| crystal | symmetry | system | functional | harmonic heat capacity at 298 K by r2SCAN [J/(mol K)] | measured |
|---|---|---|---|---|---|
| La3YO6 | #148 | - | r²SCAN, harmonic, at constant volume | 213 | - |
| CsCl-type YRh | - | - | r²SCAN, harmonic, at constant volume | 48.2 | - |
| WB (tungsten monoboride) | #62 | - | r²SCAN, harmonic, at constant volume | 37.4 | WB (I41/amd): heat capacity 33.52 J/(mol K) (298.16 K) |
| ReAl12 | #204 | - | r²SCAN, harmonic, at constant volume | 287 | - |
| K2PtAs2 | #63 | element: Pt | r²SCAN, harmonic, at constant volume | 120.5 | - |
| GaBF4 | #62 | - | r²SCAN, harmonic, at constant volume | 109.8 | - |
| Mg2PtAg | #225 | - | r²SCAN+rVV10, harmonic, at constant volume | 93.2 | - |
| YCu2Te3 | #12 | element: Cu | r²SCAN+rVV10, harmonic, at constant volume | 145.2 | - |
| Sc2PtZn | #225 | - | r²SCAN, harmonic, at constant volume | 94.8 | - |
| ordered CdTe0.5Se0.5 | #122 | element: Te | r²SCAN+rVV10, harmonic, at constant volume | 48.4 | - |
| Na5Ca2N | #166 | - | r²SCAN, harmonic, at constant volume | 188.8 | - |
| CsAgSe | P63/mmc | - | r²SCAN+rVV10, harmonic, at constant volume | 73.5 | - |
| Y3ThH6 | #166 | - | r²SCAN, harmonic, at constant volume | 123 | - |
| Zn3BeAl8O16 | #122 | - | r²SCAN, harmonic, at constant volume | 459 | - |
| ordered Hg0.25Cd0.75S | #215 | - | r²SCAN+rVV10, harmonic, at constant volume | 46.4 | - |
| Ta2Si (ditantalum silicide) | #140 | element: Ta | r²SCAN, harmonic, at constant volume | 66.6 | - |
| BeGaON | #29 | - | r²SCAN, harmonic, at constant volume | 62.8 | - |
| Rb4Hf2(O2)F10 | #12 | element: O | r²SCAN+rVV10, harmonic, at constant volume | 387 | - |
| ScHf3Zr2CuTe2 | #152 | - | r²SCAN+rVV10, harmonic, at constant volume | 214.2 | - |
| Al2O3 (aluminum oxide) | #83 | - | r²SCAN, harmonic, at constant volume | 80.0 | Al2O3 (R-3c): heat capacity 79.5 J/(mol K) (298 K, alundum) |
| ScNi4Zn8 | I4/mmm | element: Sc | r²SCAN, harmonic, at constant volume | 306 | - |
| Sr3Nb2O7 | #136 | - | r²SCAN, harmonic, at constant volume | 246 | - |
| NdN | P63mc | - | r²SCAN, harmonic, at constant volume | 42.4 | NdN (Fm-3m): heat capacity 11.53 cal/(mol K) (293 K) |
| ordered ZnTe0.2Se0.8 | #119 | - | r²SCAN+rVV10, harmonic, at constant volume | 47.4 | - |
| Hf5MoSi4 | P4/m | - | r²SCAN, harmonic, at constant volume | 223 | - |
| Al4GeSb2Te | #121 | - | r²SCAN+rVV10, harmonic, at constant volume | 180.8 | - |
| ZrTaS4 | #26 | - | r²SCAN+rVV10, harmonic, at constant volume | 133.8 | - |
| CdSnSbAs | #9 | - | r²SCAN+rVV10, harmonic, at constant volume | 96.0 | - |
| Be2GaPN4 | #121 | - | r²SCAN, harmonic, at constant volume | 107.2 | - |
| Rh4Zn3Sn | #123 | - | r²SCAN, harmonic, at constant volume | 188.8 | - |
| Ni3Sn-type LaAl3 | P63/mmc | - | r²SCAN, harmonic, at constant volume | 91.6 | - |
| TiMn2Co4Sb3 | #119 | - | r²SCAN, harmonic, at constant volume | 231 | - |